Simulation summary

According to r2SCAN, Zr2PdBe2 intermetallic [P4/mbm, No. 127] has a width of hyperbolic range of 0.00 eV and a mean interband ε2 from 800 to 2500 nm of 37.

At the r²SCAN+rVV10 level, the cesium lanthanum telluride CsLaTe2 [R-3m, No. 166] shows a gap slope with pressure of -75.3 meV/GPa, a calculated gap slope with log volume of 2.10 eV, a calculated least direct gap slope with log volume of 2.40 eV and a hydrostatic bulk modulus of 27.9 GPa.

At the r2SCAN level, the calcium zinc titanium oxide CaZnTi2O6 [C2/c, No. 15] (remark: without LO-TO splitting) shows a top optical phonon of 845 cm-1.

According to HSE06, ScPt5As [P4/mmm] has an energy of formation of -0.95 eV/atom.

According to r2SCAN, Sc2ZrAl2 [Cmcm] has a mean Bader charge (Sc) of 1.21 e, a mean Bader charge (Zr) of 0.12 e and a mean Bader charge (Al) of -1.26 e.

According to r²SCAN+rVV10, CsScP2Se3S4 [C2, No. 5] has an energy above hull of 2 meV/atom, a cohesive energy of 3.88 eV/atom and a density of 3.32 g/cm³.

According to r2SCAN, the (100) facet of calcium lead titanium fluoride Ca3PbTi8F40 [Cm, No. 8] has a surface energy of 0.16 J/m2.

According to HSE06, La3SnS6 [Cmc21] has a calculated band gap of 0.00 eV.

According to HSE06+D3(BJ), ZrSn2S5Se [P3m1] (+0.8% biaxial strain in the (0001) plane) has a calculated smallest direct gap of 1.915 eV, an energy relative to the unstrained cell of 1.468 meV/atom and a mean in-plane stress, positive in tension of 1.315 GPa.

According to r2SCAN, ZrTiSbP [P6_3mc, No. 186] has a mean Bader basin volume (Zr) of 14.6 Å³, a mean Bader basin volume (Ti) of 10.7 Å³, a mean Bader basin volume (Sb) of 30.1 Å³ and a mean Bader basin volume (P) of 23.2 Å³.

At the r²SCAN+rVV10 with HSE06 band edges level, a calcium substitutional on yttrium in spinel Y2MgSe4 (remark: further charges may be stable) shows a unpaired electrons (charge 0) of 1 and a unpaired electrons (charge -1) of 0.00.

At the r²SCAN+rVV10 level, the rubidium vanadium selenide RbVSe2 [Fddd, No. 70] shows a shear modulus of 8.7 GPa, a Young's modulus of 22.6 GPa, a Poisson ratio of 0.30, a density of 4.03 g/cm³, a hydrostatic bulk modulus of 17.7 GPa and a universal anisotropy index of 1.5.

According to PBEsol, TiVCr2N4 [Pmmm] (at 6 GPa) has a net moment of 0.50 μB/atom.

According to r²SCAN shifted to the HSE06 gap, Na2TiSb2S6 [C2/m, No. 12] has a refractive index at long wavelengths of 3.56, an electronic permittivity of 12.7, a birefringence at long wavelengths of 1.440, a birefringence at 589 nm of 1.230 and an onset of direct absorption at 1 per μm of 1.13 eV.

According to PBEsol, Mn3Ag4In intermetallic [I4/mmm, No. 139] (remark: not the ground state) has an energy of formation of 0.26 eV/atom.

At the r²SCAN and HSE06 level, Tb2CuGe4O12 [P-1, No. 2] shows a highest polar longitudinal frequency of 902 cm-1.

According to PBEsol, InGa3PBi3 [Pmm2] has an energy of formation of 0.02 eV/atom.

At the SevenNet-l3i5 (machine-learned potential) level, the cadmium mercury telluride CdHg5Te6 [P31m, No. 157] shows a bulk modulus of 34 GPa.

According to r²SCAN with spin–orbit coupling, CaGeSiO5 [C2/c] has a valence spin splitting of 0.00 meV, a valence spin splitting coefficient α of 0.00 eV Å, a conduction spin splitting of 0.00 meV and a conduction spin splitting coefficient α of 0.00 eV Å.

According to r²SCAN+rVV10 with HSE06 band edges, a sodium vacancy defect in sodium thulium indium selenide Na3Tm2InSe6 [C2/m, No. 12] (Wyckoff position 4g (0, 0.33, 0), chemical potential limit giving the lowest defect formation energy) (remark: further charges may be stable) has a formation energy with Fermi level in mid gap of 0.31 eV.

At the r2SCAN level, Mg2CuAu9 intermetallic [P4/mmm, No. 123] shows a states at the Fermi level per eV per atom of its element (Cu 3d) of 0.065 and a states at the Fermi level per eV per atom of its element (Au 5d) of 0.095.

According to r²SCAN+rVV10, the (110) facet of lead zirconium fluoride PbZrF6 [Cmme, No. 67] (t_film = 9.3 Å) has a calculated band gap of 5.79 eV.

According to r2SCAN, the holmium titanium oxide Ho2Ti2O7 [Fd-3m, No. 227] has an electron Frohlich coupling of 2.48, an electron polaron binding of 203 meV, an electron polaron mass of 1.8 m_e and a mean longitudinal polar phonon of 79 meV.

At the r2SCAN level, SrRuTeO6 [P312, No. 149] shows a nearest neighbours (Te–O) of 1.95 Å, a nearest neighbours (Ru–O) of 1.99 Å and a nearest neighbours (Sr–O) of 2.55 Å.

At the r²SCAN+rVV10 level, cubic double perovskite Cs2AgSbI6 shows a highest NQR line (I) of 251 MHz.

According to r²SCAN+rVV10 with HSE06 band edges, a cadmium self-interstitial in mercury cadmium telluride HgCd3Te4 [P-43m, No. 215] (in the growth environment that most promotes this defect) has a formation energy with Fermi level at valence band top (charge +2) of 0.00 eV, a formation energy with Fermi level at valence band top (charge +1) of 1.10 eV and a formation energy with Fermi level at valence band top (charge 0) of 2.21 eV.

At the r2SCAN level, Ga2Al4N3As3 [Cm, No. 8] (under uniaxial strain of -2% in the [010] direction) shows a volume of 15.9 Å³/atom.

According to TASK, Ruddlesden–Popper Ba3Zr2O7 has a calculated excess of the least direct gap over the band gap in TASK of 0.06 eV.

According to r²SCAN+U, Cu2Ti5O11 [P-1] has a shear modulus of 36 GPa and a Young's modulus of 95 GPa.

At the HSE06+D3 level, AgAlPo2 [I-42d, No. 122] (remark: with spin-orbit coupling) shows an energy above competing phases of 78 meV/atom.

At the r²SCAN+rVV10 level, hexagonal WB2(0001)/orthorhombic Ge2ON2(010) shows a shortest distance across of 2.06 Å and an interface dipole of -0.241 eV.

At the derived from HSE06, and from the study of self-trapping (r²SCAN+rVV10, with the carrier's self-interaction removed), with any spin-orbit correction level, Na16Li4H2(CH3)(CN2)8(NH2) [P1, No. 1] shows a calculated band gap, with any spin-orbit shift, less the depth of the self-trapped hole's level of 1.66 eV.